rSCAN gives AlV3 in Pm-3n a conventional cell volume of 109.7 Å³ and a number of formula units Z of 2.
r2SCAN meta-GGA gives ordered Hf0.5Ti0.5O2 in Pbcn a conventional cell volume of 271.4 Å³ and a number of atoms in the cell of 24.
r²SCAN+rVV10 predicts that GaCdCuS3 in C222_1 has a cell volume V (Z = 4) of 489.8 Å³.
DFT (PBEsol) gives SrLa2HfO6 in R3 a unit cell volume (hexagonal axes, 30 atoms) of 467.8 Å³.
r2SCAN meta-GGA predicts that BiNaO3 in R-3c has a unit cell volume (hexagonal axes, 30 atoms) of 395.5 Å³.
r²SCAN+rVV10 gives Sr5Sb4 in Cmce a conventional cell volume of 1269 Å³, a number of formula units Z of 4 and a volume per atom of 35.25 Å³.
r2SCAN meta-GGA gives Ag4TeS5 in I4/m a cell volume of 388.8 Å³ and a number of formula units Z of 2.
r²SCAN+rVV10 predicts that KOH·H2O in Cm has a volume of the unit cell (12 atoms) of 123.0 Å³.